| Formula | Space group | Functional | Result |
|---|---|---|---|
| Rb2SrCdP2 | P-4m2 | DFT-HSE06 | cell volume 190.3 Å³; number of atoms in the cell 6 |
| SnPbAuI7 | P1 | DFT-r2SCAN | unit cell volume 408.0 Å³; number of formula units Z 1; volume per atom 40.80 Å³ |
| Li5 P1 Se1 | P4/mmm | vdW-DF3-opt2 | conventional cell volume 105.1 Å³; number of formula units Z 1 |
| Tl2Ce2TiS6 | C2/m | r²SCAN+rVV10 | cell volume V 597.7 Å³; number of formula units Z 2 |
| ZnBeTe2 | I-42d | DFT-r2SCAN | unit cell volume 406.9 Å³; number of atoms in the cell 16 |
| ordered Zr0.5Ti0.5O2 | I-4m2 | DFT-PBEsol | volume of the unit cell (12 atoms) 153.3 Å³ |
| V8N | P42/mnm | r²SCAN+D3(BJ) | unit-cell volume 218.8 Å³; number of atoms in the cell 18 |
| monoclinic Ga2S3 | Cc | DFT (LDA) | unit cell volume 412.6 Å³; number of formula units Z 4; volume per atom 20.63 Å³ |
| C1 Ga1 Hf1 Ti2 | P4/mmm | DFT-r2SCAN | unit cell volume (Z = 1) 76.85 Å³ |
| Ag2 Se4 Si1 Zn1 | Pmn2_1 | DFT-r2SCAN | volume of the conventional unit cell 386.0 Å³; number of atoms in the cell 16; volume per atom 24.12 Å³ |
| Ca1 H1 Mg1 N1 | I-4m2 | PET-MAD-S 1.6 (machine-learned potential) | unit-cell volume (16 atoms) 211.9 Å³ |
| Ge1 N2 Zn1 | Pmc2_1 | PW91 | unit cell volume 93.68 Å³; number of atoms in the cell 8; volume per atom 11.71 Å³ |
| beta-V2O5 | P2_1/m | r²SCAN+U+rVV10 | volume of the conventional unit cell 155.8 Å³; number of formula units Z 2 |
| B2 C1 La1 Rh2 | I4/mmm | DFT-r2SCAN | cell volume V 155.5 Å³; number of atoms in the cell 12; volume per atom 12.96 Å³ |
| Nb2S5 | C2/m | DFT-PBEsol | cell volume 408.5 Å³; number of formula units Z 2; volume per atom 29.18 Å³ |
| Lu1 Mo1 N3 | Ama2 | BEEF-vdW | volume of the conventional unit cell (20 atoms) 288.1 Å³ |
| Mo1 S1 Se3 W1 | P3m1 | PBE+D3(BJ) | volume of the conventional unit cell 114.6 Å³; number of formula units Z 1; volume per atom 19.10 Å³ |
| Mo2P3 | C2/m | DFT-r2SCAN | cell volume 310.5 Å³; number of formula units Z 4 |
| C3 Si1 Ta1 Ti1 | C222_1 | DFT-PBE | conventional cell volume 303.5 Å³; number of formula units Z 4; volume per atom 12.65 Å³ |
| Cs1 F6 Hf1 Tl1 | P312 | SCAN | conventional cell volume 205.5 Å³; number of formula units Z 1 |
| As1 Nb2 P1 | Pmm2 | DFT-PBEsol | volume of the unit cell 130.7 Å³; number of formula units Z 2; volume per atom 16.34 Å³ |
| Be5Te3Se2 | I-4m2 | r²SCAN+rVV10 | unit cell volume (20 atoms) 406.6 Å³; volume per atom 20.33 Å³ |
| Co1 O6 Ti1 Y2 | Fm-3m | SevenNet-l3i5 (machine-learned potential) | unit-cell volume (40 atoms) 445.4 Å³ |
| Au1 Ca2 P1 | R3m | DFT-r2SCAN | cell volume V (hexagonal axes) 323.7 Å³; number of atoms in the cell 12; volume per atom 26.98 Å³ |
| CuAs2O4 | P42/mbc | HSEsol | conventional cell volume 407.7 Å³; number of formula units Z 4 |
| ordered YSc0.5In0.5N2 | Pmm2 | DFT-r2SCAN | unit cell volume (8 atoms) 107.1 Å³ |
| Zr2CN | P4/mmm | DFT-PBEsol | unit cell volume (4 atoms) 49.03 Å³; volume per atom 12.26 Å³ |
| Sc2Ge2Se2S3 | P3m1 | DFT (LDA) | cell volume V (9 atoms) 183.9 Å³; volume per atom 20.43 Å³ |
| Ga1 O3 Sc1 | P6_3/mmc | DFT-r2SCAN | volume of the conventional unit cell 110.8 Å³; number of atoms in the cell 10 |
| S2 Se1 Zn3 | I-4m2 | DFT-PBEsol | cell volume (12 atoms) 242.3 Å³; volume per atom 20.19 Å³ |
| Cr2 Si6 W1 | C222 | DFT-PBEsol | unit-cell volume (18 atoms) 221.6 Å³ |
| Hg2 La1 Tl1 | Fm-3m | PET-MAD-S 1.6 (machine-learned potential) | cell volume V 417.4 Å³; number of atoms in the cell 16 |